Simulation summary

Within r2SCAN+U+rVV10, monoclinic MnN2H6I2 (space group C2/m, monoclinic) is found to have a spin-wave bandwidth of 2.5 meV.

triclinic SnCdAg2Te2Se2 (space group P1, triclinic) (temperature: 300) was studied in r2SCAN+rVV10, where its lattice thermal conductivity along the most conductive direction at 300 K (BTE, r2SCAN) equals 0.65 W m-1 K-1, its average LTC at 300 K excluding isotope scattering, from r2SCAN Boltzmann transport calculations equals 0.62 W m-1 K-1, its proportion of heat-carrying phonon scattering due to four-phonon interactions in an r2SCAN BTE calculation at 300 K equals 34.7 %, its phonon MFP at 50% of cumulative κL at 300 K from the Boltzmann transport equation with r2SCAN equals 13.0 nm, its lattice contribution to the thermal conductivity along a at 300 K (Boltzmann transport, r2SCAN functional) equals 0.63 W m-1 K-1 and its lattice thermal cond. κ_latt ∥ b (T = 300 K, r2SCAN, Boltzmann eq.) equals 0.62 W m-1 K-1.

Within r2SCAN+rVV10, the (01-11) face of trigonal SnSb4Se4 (space group P-3m1, trigonal) is found to have a γ_surf of 0.51 J/m².

Within DFT-r2SCAN, hexagonal GaCr3C2 (space group P63/mmc, hexagonal) is found to have a Bader partial charge averaged over Cr sites of 1.15 e, a Bader partial charge averaged over Ga sites of -0.42 e and a Bader partial charge averaged over C sites of -1.52 e.

Within r2SCAN+rVV10 and r2SCAN, Ba2SrTe3 (space group Immm) is found to have a valence-band Fröhlich constant of 1.97, a polaronic binding energy of a hole of 37 meV, a polaron mass for holes of 0.89 m0 and a mean longitudinal optical phonon energy of 18 meV.

Within HSE06+SOC, tetragonal ordered Mg0.25Hg0.75Te (space group I-42m, tetragonal) is found to have an intrinsic Seebeck coefficient along the a axis at 300 K of -697 μV K⁻¹, an intrinsic Seebeck coefficient along the a axis at 600 K of -337 μV K⁻¹, an intrinsic Seebeck coefficient along the a axis at 900 K of -220 μV K⁻¹, an intrinsic Scc(300 K) of -688 μV K⁻¹, an intrinsic Scc(600 K) of -331 μV K⁻¹ and an intrinsic Scc(900 K) of -215 μV K⁻¹.

Within DFT-r2SCAN, rhombohedral ScBiO3 (space group R-3, rhombohedral) is found to have a √⟨u_c²⟩ of Bi at 298 K of 0.085 angstrom, an rms vibrational amplitude of bismuth in a direction perpendicular to c at 298 K of 0.099 angstrom, a √⟨u_c²⟩ of Sc at 298 K of 0.082 angstrom, an rms vibrational amplitude of scandium in a direction perpendicular to c at 298 K of 0.071 angstrom, a √⟨u_c²⟩ of O at 298 K of 0.099 angstrom and an rms vibrational amplitude of oxygen in a direction perpendicular to c at 298 K of 0.093 angstrom.

ThNi2 (0001) (P6/mmm) on Mg3Sb2 (10-11) (P-3m1) was studied in r2SCAN+rVV10, where its shortest nearest-neighbor distance across the interface equals 2.44 angstrom and its interface dipole barrier equals 1.58 eV.

Within DFT-r2SCAN, monoclinic PtRhCa4 (space group C2/c, monoclinic) (remark: metallic, and in good metals electrons carry most of the heat) is found to have a ratio of bulk modulus to shear modulus of 2.22, a longitudinal wave velocity of 3.72 km/s, a S-wave velocity VS of 1.97 km/s, a vm of 2.21 km/s, a TD of 219 K and a lower limit of lattice thermal conductivity of 0.48 W m-1 K-1.

Within r2SCAN+U, BaCr2O4 (space group Pmmn) (at 300 K) is found to have a heat-carrier mean free path (median) of 25 nm, a median group velocity of heat-carrying phonons of 3.7 km/s and a thermal-conductivity-weighted median phonon lifetime of 6.0 ps.

monoclinic InAsS (space group P21/m, monoclinic) was studied in r2SCAN+rVV10, where its compression modulus equals 60 GPa.

Within DFT-r2SCAN, the 193Ir Mössbauer spectrum of CoIr (space group Pmmn) is found to have a δIS (Ir, rel. to Ir metal) of 0.59 mm/s.

Within DFT-r2SCAN, EuOF (space group R-3m) is found to have a me* of 12.00 m0.

Within DFT-r2SCAN, monoclinic Cu2NiSc8 (space group C2/m, monoclinic) is found to have an electric field gradient (EFG) Vzz at nickel nuclei of 1.86 ×10²¹ V/m², an EFG asymmetry parameter η at the Ni site of 0.96, a size of the Ni NMR quadrupolar coupling CQ of 7.28 MHz, a highest zero-field quadrupole resonance frequency of the Ni nuclei of 4.16 MHz, an electric field gradient (EFG) Vzz at copper nuclei of -4.07 ×10²¹ V/m² and an EFG asymmetry parameter η at the Cu site of 0.50.

cubic AuCu4Lu (space group F-43m, cubic) was studied in DFT-PBEsol, where its enthalpy of formation equals -0.35 eV per atom.

Within DFT-r2SCAN, orthorhombic Ta3U2Ge4 (space group Pnma, orthorhombic) is found to have a net spin moment of 0.00 μB per atom.

The (102) surface of Ga4GeSb2Se (space group I-42m) was studied in DFT-r2SCAN, where its surface IP equals 4.91 eV.

Within DFT-r2SCAN, orthorhombic NbTiSb (space group Pnma, orthorhombic) is found to have an enthalpy of formation of -0.41 eV per atom.

Within r2SCAN+D3(BJ), monoclinic P2S3 (space group P21/c, monoclinic) is found to have a ρ_calc of 2.325 g/cm³, an average nearest-neighbor distance ⟨dNN⟩ of 2.124 angstrom, a cell length a of 4.378 angstrom, a unit-cell edge length b of 9.598 angstrom, a c of 11.57 angstrom and a β (conventional cell) of 111.6 °.

Within DFT-r2SCAN, tetragonal ScCs2I5 (space group P4/mmm, tetragonal) is found to have a V/N of 50.9 Å³/atom.

Within DFT-PBEsol, the (011) face of orthorhombic RhYO3 (space group Pnma, orthorhombic) (remark: may be polar) is found to have a γ_surf of 1.92 J/m².

orthorhombic ordered BaPdSi0.5Ge2.5 (space group Amm2, orthorhombic) was studied in SevenNet-0 (machine-learned potential), where its lowest optical phonon frequency at Γ (imaginary shown as negative) equals 42.43 1/cm.

orthorhombic CeSrLiS3 (space group Pnma, orthorhombic) was studied in DFT-HSE06, where its theoretical electronic band gap equals 2.72 eV.

Within DFT-r2SCAN, MnNi4Al (space group C2/m) is found to have an elastic shear modulus of 76.7 GPa, an E-modulus of 202 GPa, a Poisson ratio of 0.31, a ρ_calc of 7.74 g/cm³, a bulk modulus −V(∂P/∂V) of 181 GPa and a Ranganathan–Ostoja-Starzewski anisotropy index of 2.4.